First-principles data

When MoSn2Ti5 (I4/mmm) is calculated with DFT-r2SCAN, the magnetization M is 0.00 μB per atom.